DFT results

SnF3 (R-3, no. 148) / derived from HSE06, and from the study of self-trapping (r2SCAN, with the carrier's self-interaction removed), with any spin-orbit correction / calculated energy gap, corrected for any spin-orbit coupling, minus the depth of the self-trapped hole (STH) state measured from the VBM 1.45 eV
NdBi2TiNbO9 (P21) / derived from HSE06, and from the study of self-trapping (r2SCAN, with the carrier's self-interaction removed), with any spin-orbit correction (remark: 4f levels left out) / calculated energy gap, corrected for any spin-orbit coupling, minus the depth of the self-trapped hole (STH) state measured from the VBM 2.66 eV
Sn3NbOF11 (P1) / derived from HSE06, and from the study of self-trapping (r2SCAN, with the carrier's self-interaction removed), with any spin-orbit correction / calculated energy gap, corrected for any spin-orbit coupling, minus the depth of the self-trapped hole (STH) state measured from the VBM 1.02 eV
Zn2NH2F3 (Pmn2_1, no. 31) / derived from HSE06, and from the study of self-trapping (r2SCAN, with the carrier's self-interaction removed), with any spin-orbit correction / calculated energy gap, corrected for any spin-orbit coupling, minus the depth of the self-trapped hole (STH) state measured from the VBM 2.81 eV